Simulation summary

[r2SCAN] cubic Ni3In [Pm-3m]: spontaneous magnetization = 0.21 T, DOS spin polarization at EF = -65 %
[r2SCAN] LiYbP4O12 [C2/c]: spontaneous magnetization = 0.053 T